DFT results

r2SCAN predicts that Li8Ta2O9 (P-1) has an electron DOS effective mass of 2.4 m_e, a CB effective density of states at room temperature of 9.6e+19 cm^-3, a gap to the next-higher conduction band of 0.04 eV, a m$_h$ of 10 m_e, a density-of-states mass m$_d$* for holes of 15 m_e and an effective density of states in the valence band at room temperature of 1.4e+21 cm^-3.
r2SCAN+rVV10 gives monoclinic SrRbSbS$_4$ (P2$_1$/m) an electron DOS effective mass of 0.85 m_e, a CB effective density of states at room temperature of 2e+19 cm^-3, a gap to the next-higher conduction band of 0.12 eV, a m$_h$ of 0.86 m_e, a density-of-states mass m$_d$* for holes of 2.8 m_e and an effective density of states in the valence band at room temperature of 1.2e+20 cm^-3.
r2SCAN predicts that monoclinic AgFrGeO$_3$ (C2/m) has an electron DOS effective mass of 0.55 m_e, a CB effective density of states at room temperature of 1e+19 cm^-3, a gap to the next-higher conduction band of 1.89 eV, a m$_h$ of 1.2 m_e, a density-of-states mass m$_d$* for holes of 2.6 m_e and an effective density of states in the valence band at room temperature of 1.1e+20 cm^-3.
r2SCAN+rVV10 predicts that cubic Rb$_3$SeF (Pm$\bar{3}$m) has an electron DOS effective mass of 0.29 m_e, a CB effective density of states at room temperature of 3.9e+18 cm^-3, a gap to the next-higher conduction band of 1.01 eV, a m$_h$ of 1.7 m_e, a density-of-states mass m$_d$* for holes of 3.3 m_e and an effective density of states in the valence band at room temperature of 1.5e+20 cm^-3.
r2SCAN+rVV10 predicts that monoclinic potassium praseodymium bismuth sulfide (K$_2$PrBiS$_4$) (P2/m) has an electron DOS effective mass of 0.84 m_e, a CB effective density of states at room temperature of 1.9e+19 cm^-3, a gap to the next-higher conduction band of 0.29 eV, a m$_h$ of 1.1 m_e, a density-of-states mass m$_d$* for holes of 3.3 m_e and an effective density of states in the valence band at room temperature of 1.5e+20 cm^-3.
r2SCAN+U gives Tl2Cu2NiF6 (C2/m) an electron DOS effective mass of 0.83 m_e, a CB effective density of states at room temperature of 1.9e+19 cm^-3, an E(next same-spin CB) − E(lowest CB) of 0.28 eV, a m$_h$ of 36 m_e, a density-of-states mass m$_d$* for holes of 27 m_e and an effective density of states in the valence band at room temperature of 3.5e+21 cm^-3.
r2SCAN gives monoclinic Yb$_5$O$_{10}$Se$_2$Cl$_3$ (C2/m) an electron DOS effective mass of 23 m_e, a CB effective density of states at room temperature of 2.7e+21 cm^-3, an E(next same-spin CB) − E(lowest CB) of 0.00 eV, a m$_h$ of 3.9 m_e, a density-of-states mass m$_d$* for holes of 6.5 m_e and an effective density of states in the valence band at room temperature of 4.2e+20 cm^-3.
r2SCAN+rVV10 gives rhombohedral Sb$_2$Se$_2$S (R$\bar{3}$m) an electron DOS effective mass of 0.13 m_e, a CB effective density of states at room temperature of 1.1e+18 cm^-3, a gap to the next-higher conduction band of 0.80 eV, a m$_h$ of 0.19 m_e, a density-of-states mass m$_d$* for holes of 0.17 m_e and an effective density of states in the valence band at room temperature of 1.8e+18 cm^-3.
r2SCAN+rVV10 predicts that tetragonal sodium silver aluminum telluride (NaAgAl$_2$Te$_4$) (I$\bar{4}$) has an electron DOS effective mass of 0.19 m_e, a CB effective density of states at room temperature of 2e+18 cm^-3, a gap to the next-higher conduction band of 0.41 eV, a m$_h$ of 0.98 m_e, a density-of-states mass m$_d$* for holes of 1.1 m_e and an effective density of states in the valence band at room temperature of 2.7e+19 cm^-3.
r2SCAN+rVV10 gives monoclinic Sr₅RhCl₅ (C2/m, No. 12) an electron DOS effective mass of 2.4 m_e, a CB effective density of states at room temperature of 9.3e+19 cm^-3, an E(next same-spin CB) − E(lowest CB) of 0.14 eV, a m$_h$ of 0.95 m_e, a density-of-states mass m$_d$* for holes of 1.4 m_e and an effective density of states in the valence band at room temperature of 4.4e+19 cm^-3.
r2SCAN+rVV10 predicts that RbEu2I5 (P21/c) has an electron DOS effective mass of 0.85 m_e, a CB effective density of states at room temperature of 2e+19 cm^-3, an E(next same-spin CB) − E(lowest CB) of 0.03 eV, an energy distance to the bottom of the conduction band of opposite spin of 0.43 eV, a density-of-states mass m$_d$* for holes of 36 m_e and an effective density of states in the valence band at room temperature of 5.4e+21 cm^-3.
r2SCAN+rVV10 gives rhombohedral SrBaNCl (R$\bar{3}$m) an electron DOS effective mass of 1.3 m_e, a CB effective density of states at room temperature of 3.8e+19 cm^-3, a gap to the next-higher conduction band of 0.43 eV, a m$_h$ of 7.5 m_e, a density-of-states mass m$_d$* for holes of 12 m_e and an effective density of states in the valence band at room temperature of 9.9e+20 cm^-3.